Computed values

| Crystal | Symmetry | Functional | Remark | Result |
|---|---|---|---|---|
| InLu₃O₆ | C2/m, monoclinic | HSE06 | - | unit cell volume 512.0 Å³; number of atoms in the cell 40 |
| HfO₆Zr₅ | P6̄, hexagonal | PET-OMat-S (machine-learned potential) | - | unit-cell volume (12 atoms) 153.9 Å³ |
| GaSb | Fm3̄m, cubic | vdW-DF-C09 | - | cell volume V (Z = 4) 192.5 Å³ |
| CuFeSb | P4/nmm | r²SCAN | - | volume of the unit cell (6 atoms) 95.62 Å³; volume per atom 15.94 Å³ |
| Cl₃In | P6₃/mmc, hexagonal | r²SCAN+rVV10 | - | unit cell volume 237.1 Å³; number of atoms in the cell 8 |
| As₆Zn | Cm, monoclinic | HSE06 | - | cell volume (28 atoms) 767.2 Å³ |
| WNbAs2P2 | Cm | PBEsol | - | cell volume 193.3 Å³; number of formula units Z 2 |
| chalcopyrite CuGaTe₂ | I4̄2d, tetragonal | BLYP | - | volume of the conventional unit cell (Z = 4) 485.6 Å³; volume per atom 30.35 Å³ |
| CoNi₄Si₁₀ | R3̄m, rhombohedral | PBE | - | unit-cell volume (hexagonal axes) 596.5 Å³; number of formula units Z 3 |
| Ge₃SSe₂Y₆ | C2/m, monoclinic | r²SCAN | - | cell volume 591.1 Å³; number of atoms in the cell 24 |
| quadruple perovskite CaCu₃Mn₄O₁₂ | - | r²SCAN+U | - | volume of the unit cell (40 atoms) 373.2 Å³ |
| BCs₃S₃ | R3̄c, rhombohedral | r²SCAN | - | unit cell volume (hexagonal axes) 3145 Å³; number of atoms in the cell 84 |
| α-Sn | Fd3̄m, cubic | PBEsol | - | volume of the conventional unit cell (8 atoms) 279.7 Å³; volume per atom 34.96 Å³ |
| rhombohedral AlBiO₃ | R3c, rhombohedral | r²SCAN | - | unit cell volume (hexagonal axes) 332.7 Å³; number of atoms in the cell 30 |
| BaCu2AlS4 | I-42m | vdW-DF-C09 | - | unit cell volume 330.3 Å³; number of atoms in the cell 16 |
| AlIr₄Mg₃Y₁₆ | R3m, rhombohedral | r²SCAN | - | volume of the conventional unit cell (hexagonal axes, 72 atoms) 1941 Å³ |
| Mg4ZnS5 | R-3m | AM05 | - | unit cell volume (hexagonal axes) 513.6 Å³; number of formula units Z 3; volume per atom 17.12 Å³ |
| hexagonal Ni₃Sn | - | PBEsol | - | cell volume 99.37 Å³; number of formula units Z 2 |
| Ge₂Sn | P3m1, trigonal | MACE-MPA-0 (machine-learned potential) | - | volume of the unit cell (6 atoms) 162.1 Å³; volume per atom 27.02 Å³ |
| AuIn₂Pd | Pm, monoclinic | HSE06 | - | volume of the conventional unit cell (Z = 1) 77.88 Å³; volume per atom 19.47 Å³ |
| In₂S₄Zn | Aem2, orthorhombic | PBEsol | - | unit cell volume 652.4 Å³; number of atoms in the cell 28; volume per atom 23.30 Å³ |
| Sc4Si3 | I-43d | r²SCAN | - | unit cell volume (28 atoms) 549.1 Å³ |
| Al₄Cd₃Se₁₂Zn₄ | P1, triclinic | r²SCAN | - | volume of the unit cell (Z = 1) 580.3 Å³ |
| Si3CGe2 | P3m1 | PBE | - | unit cell volume (6 atoms) 107.3 Å³ |
| Hf₆O₁₄ | P1̄, triclinic | r²SCAN+rVV10 | - | unit cell volume (80 atoms) 956.0 Å³ |
| MoO₆W | P4cc, tetragonal | LDA | - | unit cell volume 205.6 Å³; number of formula units Z 2; volume per atom 12.85 Å³ |
| CaO₇Ti₂Zr | C2, monoclinic | r²SCAN | - | unit cell volume 310.8 Å³; number of formula units Z 2 |
| Pd₈Pt | I4/mmm, tetragonal | PBE | - | volume of the conventional unit cell (18 atoms) 275.9 Å³ |
| MgCdGe2O4 | Pmm2 | SevenNet-0+D3(BJ) (machine-learned potential) | doubtful: it relaxed to a cell whose proportions differ from the given one's by over 8% | conventional cell volume 110.1 Å³; number of formula units Z 1 |
| AsBBiP | R3m, rhombohedral | r²SCAN | - | cell volume V (hexagonal axes) 267.6 Å³; number of atoms in the cell 12; volume per atom 22.30 Å³ |
| Mo₂V | I4/mmm, tetragonal | r²SCAN+SOC | - | volume of the unit cell 88.58 Å³; number of formula units Z 2 |
| AgAuGa₂Zr₈ | P422, tetragonal | PBEsol | - | unit-cell volume (12 atoms) 241.4 Å³; volume per atom 20.12 Å³ |